DFT results

compound  symmetry  functional  colour CIELAB (L*)  colour CIELAB (a*)  colour CIELAB (b*)  colour CIELAB (C*)
Mg3Ir4Al  #123  DFT-r2SCAN  76  4  1  4
FeRhIr2  #123  DFT-r2SCAN  89  1  1  1
La2GaAl2  #12  DFT-r2SCAN  77  0.00  -1  1
BaFeSi3  I4mm  DFT-r2SCAN  74  1  -4  4
BaMg2In2  #129  DFT-r2SCAN  76  2  -5  5
Ag2MgInSe4  #82  r2SCAN+rVV10  46  2  -14  14
PtZnGa2  #63  DFT-r2SCAN  80  0.00  0.00  0.00
Ti3MoGa  #63  DFT-r2SCAN  81  1  2  2